{"formula": "monoclinic BiInBa2P", "sg": "P2_1/m", "xc": "r2SCAN+rVV10", "energy above the ground-state hull [meV atom⁻¹]": 83, "cohesive energy of the solid [eV atom⁻¹]": 3.58, "N(E_F) [per eV per atom]": 0.51, "bare Sommerfeld coefficient [mJ/(mol K²)]": 6.00, "volumetric mass density [g/cc]": 5.59, "formation energy with SOC [eV atom⁻¹]": -0.940}